{"compound": "Pt3Tc in contact with Al2O3", "method": "r2SCAN meta-GGA", "remark": "a learned potential made the glass", "work function of the metal surface exposed by separating the interface [eV]": 5.05, "unrelaxed work of adhesion [J/m2]": 1.64}
{"compound": "crystalline HfZrN2 in contact with Al2O3, interfacial oxygen 2 nm⁻²", "method": "r2SCAN meta-GGA", "remark": "a learned potential made the glass", "work function of the metal surface exposed by separating the interface [eV]": 4.606, "unrelaxed work of adhesion [J/m2]": 3.946}
{"compound": "GaMo on amorphous Al2O3", "method": "r2SCAN meta-GGA", "remark": "a learned potential made the glass", "work function of the metal surface exposed by separating the interface [eV]": 4.353, "unrelaxed work of adhesion [J/m2]": 0.789}
{"compound": "crystalline Nb3AlN4 in contact with HfO2, interfacial oxygen 2 nm⁻²", "method": "r2SCAN meta-GGA", "remark": "a learned potential made the glass", "work function of the metal surface exposed by separating the interface [eV]": 4.526, "unrelaxed work of adhesion [J/m2]": 3.388}
{"compound": "crystalline ScTiN2 in contact with HfO2, interfacial oxygen 4.5 nm⁻²", "method": "r2SCAN meta-GGA", "remark": "a learned potential made the glass", "work function of the metal surface exposed by separating the interface [eV]": 5.713}
{"compound": "Pb3Pd in contact with HfO2", "method": "r2SCAN meta-GGA", "remark": "a learned potential made the glass", "work function of the metal surface exposed by separating the interface [eV]": 3.928, "unrelaxed work of adhesion [J/m2]": 0.257}